Simulation summary

With GGA-PBEsol, we obtain for tetragonal Sn2Fe2Ho (I4/mmm, No. 139) (remark: another spin order may be lower) a net moment per formula unit of 8.38 μB.

Calculations on monoclinic MnSiO3 (C2/c, No. 15) with r²SCAN yield a net moment per formula unit of 0.00 μB.

With GGA-PBEsol, we obtain for TmHg (Pm-3m) (remark: other calculations of this phase find no net moment) a net moment per formula unit of 1.26 μB.

Calculations on triclinic MnK2Si4O10 (P-1, No. 2) with r²SCAN+U yield a net moment per formula unit of 5.00 μB.

With LDA (VWN), we obtain for cubic RhRuFeGe (F-43m, No. 216) a net moment per formula unit of 4.10 μB.

With PBEsol+SOC, we obtain for cubic Ni3Rh (Pm-3m, No. 221) a net moment per formula unit of 2.43 μB.

With r²SCAN+U, we obtain for trigonal PuSrKBr6 (P-31c, No. 163) a net moment per formula unit of 5.00 μB.

With GGA-PBEsol, we obtain for Mn2Pd3Cu (P4/mmm) a net moment per formula unit of 0.00 μB.

With rSCAN, we obtain for cubic AlPtRhMn (F-43m, No. 216) (remark: another spin order may be lower) a net moment per formula unit of 4.93 μB.

Calculations on TiOF2 (Pm) with r²SCAN yield a net moment per formula unit of 0.00 μB.

With HSEsol, we obtain for tetragonal CdHgSi2As4 (I-4, No. 82) a net moment per formula unit of 0.00 μB.

With r²SCAN, we obtain for cubic InPdSb (F-43m, No. 216) a net moment per formula unit of 0.00 μB.

With r²SCAN+rVV10, we obtain for trigonal Zn4MgSe5 (P3m1, No. 156) a net moment per formula unit of 0.00 μB.

Calculations on triclinic AlMnO3 (P-1, No. 2) with r²SCAN+U yield a net moment per formula unit of 0.00 μB.

With r²SCAN+rVV10, we obtain for trigonal K9I8 (P-3m1, No. 164) a net moment per formula unit of 0.00 μB.

With r²SCAN, we obtain for trigonal Ta16TiZr3N24 (P312, No. 149) a net moment per formula unit of 0.00 μB.

With r²SCAN, we obtain for tetragonal CaHF (P4/nmm, No. 129) a net moment per formula unit of 0.00 μB.

Calculations on orthorhombic PuRb2Cl6 (Cmc21, No. 36) with r²SCAN+U yield a net moment per formula unit of 4.00 μB.

Calculations on Eu2Os2Si2B (C2/m) with r²SCAN yield a net moment per formula unit of 0.00 μB.

With r²SCAN, we obtain for tetragonal Zn2Sc3La (P4/mmm, No. 123) a net moment per formula unit of 0.00 μB.

Calculations on rhombohedral TcMnO3 (R-3, No. 148) with HSE yield a net moment per formula unit of 2.0 μB.

Calculations on orthorhombic Pt24Ca7GeO48 (Cmm2, No. 35) with HSE yield a net moment per formula unit of 0.00 μB.

Calculations on Hg12Ga (Im-3) with r²SCAN+rVV10 yield a net moment per formula unit of 0.00 μB.

With r²SCAN+rVV10, we obtain for triclinic TeSO5 (P-1, No. 2) a net moment per formula unit of 0.00 μB.

Calculations on MnPd2Au (Fm-3m) with LDA (remark: other calculations of this phase find no net moment) yield a net moment per formula unit of 4.46 μB.

Calculations on cubic Ga4Ir3Co (Im-3m, No. 229) with r²SCAN yield a net moment per formula unit of 0.65 μB.

Calculations on NiAs-type TiTe with GGA-PBE yield a net moment per formula unit of 0.00 μB.

With LDA, we obtain for CsCl-type TmCd (Pm-3m) (remark: other calculations of this phase find no net moment) a net moment per formula unit of 1.21 μB.

Calculations on Al2O3 (Cmc21) with HSE yield a net moment per formula unit of 0.00 μB.

With r²SCAN, we obtain for orthorhombic AlZn2SbSe2 (Imm2, No. 44) a net moment per formula unit of 0.00 μB.

With r²SCAN, we obtain for trigonal GaSi3 (P-3m1, No. 164) a net moment per formula unit of 0.00 μB.

Calculations on rhombohedral Ga2Co7Fe3Mn2 (R-3m, No. 166) with r²SCAN yield a net moment per formula unit of 23.59 μB.